Q: What does r2SCAN with the coupling to phonons give for ScTi<sub>3</sub>N<sub>3</sub> in Cm (spin-orbit: if heavy)?
A: The linear specific heat coefficient γ<sub>el</sub> (r2SCAN, incl. any SOC correction) is 9.29 mJ/(mol K²).